Q: What does r²SCAN give for CdRh3Lu2 [P-3m1]?
A: The plasma energy is 4.51 eV, the root-mean-square Fermi velocity is 8.37 ×10⁵ m/s, the electrical resistivity times electron MFP is 20.5 ×10⁻¹⁶ Ω m², the lowest plasma frequency ω_p is 4.26 eV, the ω_p,max is 4.62 eV and the product of bulk resistivity and mean free path (ρ_0λ) along the optimal axis is 19.7 ×10⁻¹⁶ Ω m².

Q: What does r²SCAN give for Ga2ScGe [P4/mmm]?
A: The magnitude of e²qQ/h at the Ga site is 19.3 MHz, the highest nuclear quadrupole resonance frequency of gallium is 10.3 MHz, the Ge-site V_zz is 14.4 ×10²¹ V/m², the Ge-site field-gradient asymmetry parameter is 0.00, the magnitude of e²qQ/h at the Ge site is 68.3 MHz and the highest nuclear quadrupole resonance frequency of germanium is 11.4 MHz.